Cs2CdGe3Se8 (space group P212121) by optB88-vdW → calculated bandgap energy 1.2 eV [measured: band gap = 2.49 eV (orthorhombic)]
hexagonal mercury monoxide by B3LYP → calculated widest DOS gap near the Fermi level EF 2.792 eV, calculated occupied-unoccupied gap 2.792 eV [measured: HgO (Pnma): band gap = 2.15 eV (300 K)]
IrAgLa2O6 (space group R-3, #148) by r²SCAN shifted to the HSE06 gap → n∞ 2.90, ε∞ 8.42, n at 589 nm 2.18, static electronic birefringence 0.161, Δn at 589 nm 0.283, direct-transition absorption onset at α = 1 × 10⁴ cm⁻¹ 1.34 eV
CrMn2O4 (space group C2/c, #15) by r²SCAN+U → average Bader volume of Mn 9.9 Å3, average Bader volume of Cr 7.8 Å3, average Bader volume of O 12.3 Å3
GaMg2Ba (space group Cmcm, #63) by DFT-r2SCAN → CIE L* 80, CIELAB red-green coordinate a* 0.00, CIELAB b* (+ yellow, − blue) -4, CIELAB chroma C* 4
AgKCsF5 (space group Pmmm, #47) by HSE12s (remark: doubtful: it relaxed to a cell whose proportions differ from the given one's by over 8%) → max. Γ phonon freq. (computed cell) 589.6 cm-1, E_mix (ref. Cs2AgF5 and K2AgF5, both P4/mmm) -0.086 meV atom⁻¹
MgTa4Rh5 (space group P4/mmm), (101) surface, 11.4 Å film by DFT-PBEsol → WF 4.2 eV
ZnPd5Se (space group P4/mmm, #123) by AM05 → formation energy -0.3 eV per atom
AlCu3 (space group P6_3/mmc, #194), (10-10) in-plane biaxial strain of -2.25%, no out-of-plane cell relaxation by PET-MAD-S 1.6 (machine-learned potential) → E_strained − E_unstrained 12.68 meV atom⁻¹, mean in-plane normal stress in the tension-positive convention -7.918 GPa
PuH2Cl6 (space group C2/c) by r²SCAN+rVV10 → μ_0M_s 0.21 T
Ti2WMoS8 (space group Pmm2) by rMS-RPBEl → 589 nm reflectivity 32.75 %, n at 589 nm 3.528, n at 193 nm 1.578, extinction coefficient at 193 nm 2.103
Cs3InBr6 (space group P42/m) by r²SCAN+rVV10 → effective mass of electrons in the (001) plane 0.73 m0, c-axis electron effective mass 0.53 m0
Bi2Te3(0001) [R-3m]/CsBr(110) [Pm-3m] junction by r²SCAN+rVV10 with HSE06 band edges → valence band offset (Bi2Te3 relative to CsBr) 1.10 eV, conduction band offset (Bi2Te3 relative to CsBr) -4.20 eV
La3Y (space group I4/mmm) by DFT-r2SCAN → plasma frequency 3.75 eV, root-mean-square Fermi velocity 3.47 ×10⁵ m/s, ρ0 × λ 12.9 ×10⁻¹⁶ Ω m², lowest Drude plasma frequency 3.73 eV, plasma frequency along the direction where it is highest 3.76 eV, product of resistivity and electron mean free path along the most favourable axis 12.5 ×10⁻¹⁶ Ω m²
TaMoO4 (space group I41md) by r²SCAN+U → average Bader volume of Ta 9.2 Å3, average Bader volume of Mo 11.4 Å3, average Bader volume of O 12.3 Å3
MgCN2 (space group P63/mmc) by DFT-r2SCAN → magnesium phonon band centre 291 cm-1, carbon phonon band centre 890 cm-1, nitrogen phonon band centre 604 cm-1
NbAsS (space group Immm, #71) by DFT-r2SCAN → lowest zone-centre optic mode frequency (negative when imaginary) 40.17 cm-1
Ti6PtSb (space group Pm-3) by DFT-r2SCAN → shear elastic modulus 73.1 GPa, E-modulus 187 GPa, Poisson's ratio (μ) 0.28, ρ 7.52 g/cm³, bulk modulus 142 GPa, universal elastic anisotropy (AU) 0.06
diindium pentatelluride (space group C2/m, #12) by r²SCAN+rVV10 and r²SCAN → electron Fröhlich coupling constant 1.02, electron polaron binding energy 13 meV, polaron mass for electrons 0.37 m0, mean longitudinal optical phonon energy 12 meV
Ag5F4I (space group I4/m, #87), (001) plane strained biaxially by +0.75% by DFT-r2SCAN → E_strained − E_unstrained 0.558 meV atom⁻¹, mean in-plane normal stress in the tension-positive convention 0.932 GPa
Mg2Pd9As (space group P4/mmm) by DFT-r2SCAN → CIE L* 83, CIELAB red-green coordinate a* 0.00, CIELAB b* (+ yellow, − blue) 0.00, CIELAB chroma C* 0.00
TiO2(112) [I4_1/amd] deposited on Bi2Al4O9(010) [Pbam] by r²SCAN+rVV10 → work of separation W_sep 0.213 J m-2, shortest distance across the interface 2.08 Å, interface dipole 0.935 eV
Ag5NaSi3O9 (space group P2_12_12_1, #19) by DFT-r2SCAN → ρ 5.36 g/cm³, decomposition energy (negative if stable) 50 meV atom⁻¹, cohesion energy 4.76 eV per atom
ZrPdSrTe3 (space group P2_1/m, #11) by r²SCAN+rVV10 → interband imaginary permittivity ε″ at 3 eV 10, interband imaginary permittivity ε″ at 5 eV 9.9
half-Heusler PtTmSb, O_Sb center, in the growth limit that most favours this defect by r²SCAN with HSE06 band edges → formation energy for EF in the middle of the band gap 4.22 eV
AlMn4Nb3 (space group P4/mmm, #123) by DFT-r2SCAN → closest Nb–Mn contact distance 2.64 Å, closest Mn–Al contact distance 2.66 Å
Cs6PbBr8 (space group R-3) by r²SCAN+rVV10 → average Bader charge of Cs 0.84 e, average Bader charge of Pb 1.18 e, average Bader charge of Br -0.77 e
GeV3C3Sn (space group Amm2, #38) by OFR2 → N(E) within ~0.2 eV of EF 0.624 states/eV per atom
Au3SiP7 (space group P2_1/m, #11) by DFT-r2SCAN → elastic constant C44 43.1 GPa, elastic constant C55 35.4 GPa, elastic constant C66 68.1 GPa, elastic constant C15 15.0 GPa, elastic constant C25 -13.3 GPa, elastic constant C35 2.5 GPa
Pd5Ni (space group P-62m, #189) by DFT-r2SCAN → Ni 3d projected DOS at the Fermi level (states/eV per Ni atom) 0.59, Pd 4d projected DOS at the Fermi level (states/eV per Pd atom) 0.97
Ag7Te6F31 (space group P1, #1) by DFT-r2SCAN → average Bader charge of Ag 0.84 e, average Bader charge of Te 2.77 e, average Bader charge of F -0.73 e
Bi6Al2Sr5 (space group Pbam, #55) by r²SCAN+rVV10 → cell volume per atom 34 Å³ per atom